r2SCAN+U predicts that FeAmO3 (iron americium oxide) [Pnma] has a crystallographic density D_x of 9.75 g/cc and a decomposition energy ΔE_d (compound minus competing phases) of 16 meV per atom. r²SCAN predicts that Sr3Os2Tc2O12 (strontium osmium technetium oxide) [C2] has a magnetization M of 0.00 Bohr magnetons per atom. r²SCAN predicts that Cu5Pd2O8 (copper palladium oxide) [C2/m] has a crystallographic density D_x of 5.79 g/cc, a crystal binding energy relative to isolated atoms of 4.00 eV/atom and a DOS at the Fermi level of 0.215 per eV per atom. PET-OMat-S (machine-learned potential) gives Sn2SiO4 [Fd-3m] a frequency of the lowest Γ-point optical mode (negative values denote imaginary frequencies) of -122.6 cm-1. r²SCAN gives YScIr4B4 (yttrium scandium iridium boride) [F222] a crystallographic density D_x of 11.05 g/cc, a crystal binding energy relative to isolated atoms of 6.91 eV/atom and a DOS at the Fermi level of 0.51 per eV per atom. r²SCAN gives ordered Rb0.5K0.5Cu2Si [P-6m2] a cell volume per atom of 22.3 A^3/atom. r2SCAN+U predicts that LiFeO2 [P43212] has a maximum altermagnetic splitting ΔE_max of 0.18 eV and a stabilization energy of the best altermagnetic state over the best non-altermagnetic state of 57.9 meV per magnetic atom. r²SCAN predicts that CsGaH2 (cesium gallium hydride) [Cmcm] has a crystallographic density D_x of 3.77 g/cc and a crystal binding energy relative to isolated atoms of 2.36 eV/atom. r2SCAN+rVV10 gives Cs4Ag3AuI8 (cesium silver gold iodide) [P1] a cell volume per atom of 40.7 A^3/atom. r²SCAN gives Cs2CaHfO4 (cesium calcium hafnium oxide) [I-4] a static relative permittivity of 11.2. r²SCAN predicts that Mn4Fe4Co7Si5 (manganese iron cobalt silicide) [P1] has a formation energy of -0.38 eV/atom. r2SCAN+rVV10 gives Cu2Cr2Ti3Se8 (copper chromium titanium selenide) [P-3m1] a largest local moment of 3.44 μ_B, a magnetization of 0.40 T, a modulus of the electron spin polarization P(E_F) of 100 % and an energy change from FM to the most stable non-FM ordering of 8 meV per magnetic atom.